{"formula": "hexagonal WSi", "sg": "No. 187", "xc": "DFT (PBEsol)", "density [g/cm³]": 12.00, "mean distance to the nearest neighbour [Å]": 2.508, "lattice constant a [Å]": 3.107, "lattice constant c [Å]": 3.506, "mean distance from the Si site to its 6 nearest neighbours [Å]": 2.508}
{"formula": "tetragonal LaNi2Ge2", "sg": "No. 129", "xc": "DFT (r2SCAN)", "net magnetic moment [μB/atom]": 0.00}